| compound | space group | theory | remark | result |
|---|---|---|---|---|
| GeReF8 | Amm2, No. 38 | r²SCAN+rVV10 | - | total spin moment 0.00 μB/formula unit |
| Cr2Ni5Pt | I4/mmm, No. 139 | GGA-PBEsol | doubtful; another spin order may be lower | total magnetic moment 4.38 μB per formula unit |
| LiCrS2 | C2/m, No. 12 | HSE | - | net magnetic moment 0.00 μB per formula unit |
| Ca2MgN2 | I4/mmm, No. 139 | r²SCAN | - | net moment per formula unit 0.00 μB |
| Fe13Co3 | P4/mmm, No. 123 | WC | - | total magnetic moment per formula unit 36.49 μB |
| Zr2TiVS8 | P-3m1, No. 164 | BEEF-vdW | another spin order may be lower | total spin moment per formula unit 1.00 μB |
| Ba2Co2O5 | C2, No. 5 | r²SCAN+U | - | magnetic moment 0.00 μB per formula unit |
| Cr2Si | I4/mmm, No. 139 | revTPSS | - | total spin moment per formula unit 0.00 μB |
| LuPtSn | F-43m, No. 216 | r²SCAN | - | total spin moment 0.00 μB per formula unit |
| HgMnSSe | Cm, No. 8 | optB88-vdW | not the ground state | magnetic moment 5.00 μB per formula unit |
| Zr2FeGe2 | C2/m, No. 12 | r²SCAN | - | net moment per formula unit 0.00 μB |
| Hf3VO8 | C222, No. 21 | r²SCAN | another spin order may be lower | total spin moment 1.00 μB per formula unit |